compound  space group  method  result
Fe1 Mn1 S3  P21/m  PET-OMat-S (machine-learned potential)  lowest optical phonon at the zone centre (negative if imaginary) 112.8 cm⁻¹
In0.3125Al0.6875P/GaAs0.75P0.25 on GaAs(001)  -  HSE06+SOC  electron barrier from the first layer into the second 0.139 eV; hole barrier from the first layer into the second -0.719 eV; computed first layer's gap 2.087 eV; computed second layer's gap 1.506 eV